Calculated properties

With BEEF-vdW, we obtain for In3Sn in I4/mmm a volume of the unit cell (Z = 2) of 229.4 Å³.
Calculations on inverse spinel magnesium indium oxide in Imma with r2SCAN yield a volume of the unit cell (Z = 4) of 351.0 Å³ and a volume per atom of 12.54 Å³.
With rev-vdW-DF2, we obtain for nitrogen dioxide (NO2) in R-3 a volume of the unit cell (hexagonal axes, 36 atoms) of 461.5 Å³.
Calculations on α-LiSiON with r2SCAN+rVV10 yield a volume of the unit cell (16 atoms) of 155.0 Å³ and a volume per atom of 9.690 Å³.